Within r2SCAN meta-GGA, Ba₂GeSi₃O₁₀ (space group P2₁, No. 4) is found to have a volume of the conventional unit cell (32 atoms) of 494.4 Å³ and a volume per atom of 15.45 Å³.

Within MS-B86bl, Sr3S2Se (space group P-3m1) is found to have a cell volume V of 177.8 Å³ and a number of formula units Z of 1.

Ga₂AlPSb₂ (space group Imm2, No. 44) was studied in DFT-LDA, where its cell volume equals 300.3 Å³ and its number of atoms in the cell equals 12.

Within DFT (PBE), klockmannite CuSe is found to have a unit cell volume of 247.2 Å³, a number of atoms in the cell of 12 and a volume per atom of 20.60 Å³.

SnNi₂S₃ (space group P-3m1, No. 164) was studied in SevenNet-l3i5 (machine-learned potential), where its cell volume equals 216.2 Å³, its number of atoms in the cell equals 12 and its volume per atom equals 18.01 Å³.

In4TeSeS2 (space group R3m) was studied in rVV10, where its cell volume V (hexagonal axes, 24 atoms) equals 731.9 Å³.

Within r2SCAN meta-GGA, NaAl(SO₄)₂ (space group C2/m, No. 12) is found to have a unit cell volume (24 atoms) of 278.9 Å³ and a volume per atom of 11.62 Å³.

Within DFT (PBEsol), Sc₆Bi₂SbSe₃ (space group C2/m, No. 12) is found to have a cell volume of 538.4 Å³, a number of atoms in the cell of 24 and a volume per atom of 22.43 Å³.